Computed values

MnPbAl2 (space group I4/mmm) was studied in LDA+SOC (remark: another spin order may be lower), where its net magnetic moment equals 3.23 μB/formula unit.

CsCoZrF7 (cesium cobalt zirconium fluoride) (space group Cmcm) was studied in r2SCAN (remark: another spin order may be lower), where its net magnetic moment equals 3.0 μB/formula unit.